PbSbO2Cl in No. 63, p-type transport
functional: r2SCAN + SOC
Seebeck coefficient at room temperature and a carrier concentration of 1e+18 cm⁻³: 610 uV/K
Seebeck coefficient at room temperature and a carrier concentration of 1e+19 cm⁻³: 412 uV/K
Seebeck coefficient at room temperature and a carrier concentration of 1e+20 cm⁻³: 216 uV/K
Seebeck coefficient at room temperature and a carrier concentration of 1e+21 cm⁻³: 58 uV/K